Formula	Space group	System	Theory	Lowest static frequency in the superlattice at 600 K by SCPH in a potential corrected to r2SCAN [cm⁻¹]	Static frequency of the softest mode that doubles the cell at 600 K by SCPH in a potential corrected to r2SCAN [cm⁻¹]	Static frequency of the lowest optical mode at Γ at 600 K by SCPH in a potential corrected to r2SCAN [cm⁻¹]	Static frequency of the lowest optical mode at Γ, if it's polar, at 600 K by SCPH in a potential corrected to r2SCAN [cm⁻¹]	Anharmonicity σ at 600 K by SCPH in a potential corrected to r2SCAN+rVV10	Volume at 600 K by SCPH in a potential corrected to r2SCAN [Å³ per atom]
AgPb3SbTe5	R3m	temperature: 600	self-consistent phonons (a learned potential corrected by r2SCAN+rVV10, on DFT's structure as the potential relaxed it when warm)	10	10	26	26	0.50	32.79